As2La2Sc (P4/mbm, no. 127) was studied in r2SCAN+rVV10, where its saturation magnetization equals 0.055 T and its degree of spin polarisation at the Fermi energy equals 47 %. Within r2SCAN with HSE06 band edges, a samarium vacancy (V_Sm) in Li3Sb2Sm (P-3m1, no. 164) (remark: further charges may be stable; 4f levels left out) is found to have a transition level ε(-/0) measured from the VBM of 0.00 eV, a transition level ε(-/0) measured down from the CBM of 0.07 eV, a transition level ε(2-/-) measured from the VBM of 0.02 eV, a transition level ε(2-/-) measured down from the CBM of 0.06 eV, a transition level ε(3-/2-) measured from the VBM of 0.04 eV and a transition level ε(3-/2-) measured down from the CBM of 0.03 eV. Al2Bi3In2P (R3m, no. 160) was studied in r2SCAN, where its density ρ equals 6.113 g/cc, its mean distance to the closest neighbouring atom equals 2.675 Å, its unit cell dimension a equals 4.471 Å, its lattice constant c equals 44.33 Å and its mean distance d_avg of the 4 nearest atoms from the Bi site equals 2.816 Å. Within r2SCAN, AgWAsO6 (P-31c) is found to have a nearest-neighbour As–O distance of 1.84 Å, a nearest-neighbour W–O distance of 1.93 Å and a nearest-neighbour Ag–O distance of 2.47 Å. A cesium vacancy (V_Cs) in cesium tetrathioarsenate (Cs3AsS4) (Pnma, no. 62) (Wyck. 4c, x/a = 0.16, y/b = 0.25, z/c = 0.09) was studied in r2SCAN+rVV10 with HSE06 band edges (remark: further charges may be stable), where its transition level ε(-/0) measured from the VBM equals 1.09 eV and its transition level ε(-/0) measured down from the CBM equals 2.38 eV. Within HSE06, NH4ZnF3 (P-4m2) is found to have a calculated Eg (direct) of 7.44 eV and a density ρ of 3.29 g/cc. AsGeP (P21, no. 4) was studied in r2SCAN+rVV10, where its maximum phonon frequency equals 376 1/cm, its ωLO,max at Γ equals 376 1/cm, its mean phonon frequency equals 214 1/cm, its TD derived from the average phonon frequency equals 411 K, its maximum phonon gap equals 26 1/cm and its zero-point energy (ZPE) equals 39.9 meV atom⁻¹. Ag3AsF6I2 (C2/m, no. 12) was studied in r2SCAN+rVV10, where its effective mass of electrons equals 0.40 m₀. HfMoP (P-62m) was studied in WC, where its density of states N(E) averaged over approximately EF ± 0.2 eV equals 0.391 states/eV per atom. Measurements on Zr2Ga (I4/mcm) find a = 6.712, c = 5.443 Å (CuAl2 type). Within r2SCAN+rVV10, Zr2Ga (I4/mcm) is found to have a unit cell dimension a of 6.678 Å and a lattice constant c of 5.427 Å. Within r2SCAN, Ag3Al2Zr2 (Cmmm, no. 65) is found to have a density of states at the Fermi energy of 0.43 per eV per atom. Within r2SCAN, B2NbTi (Amm2, no. 38) is found to have an absorptive part of the interband relative permittivity at 3 eV of 16 and an absorptive part of the interband relative permittivity at 5 eV of 11. Nb3TaZr (Cmcm, no. 63) was studied in r2SCAN, where its main component Vzz of the EFG tensor at Zr equals 2.33 ×10²¹ V/m², its asymmetry parameter of the electric field gradient at Zr equals 0.25, its modulus of the zirconium nuclear quadrupole coupling e²Qq/h equals 9.92 MHz, its highest NQR transition frequency for Zr equals 2.94 MHz, its main component Vzz of the EFG tensor at Ta equals 2.20 ×10²¹ V/m² and its asymmetry parameter of the electric field gradient at Ta equals 0.62. As measured, Al2Ca3N4 (monoclinic, second polymorph) has a density of 3.166 g/cm³ (single crystal, calculated from X-ray cell). Within r2SCAN, Al2Ca3N4 (P212121, no. 19) is found to have a convex hull distance ΔE_hull of 0.0 meV atom⁻¹, an E_coh per atom of 4.96 eV per atom and a density ρ of 3.12 g/cc. As3Ga2In2Sb (C2, no. 5) was studied in PBE0, where its calculated energy gap equals 1.10 eV. Within r2SCAN, La2Mg9Y (R-3m, no. 166) is found to have a plasma energy of 3.23 eV, a root-mean-square Fermi velocity of 3.75 ×10⁵ m/s, an electrical resistivity times electron MFP of 18.9 ×10⁻¹⁶ Ω m², a minimum plasma frequency of 3.17 eV, a largest principal value of ωp of 3.25 eV and a figure of merit ρλ along the optimal transport axis of 18.6 ×10⁻¹⁶ Ω m².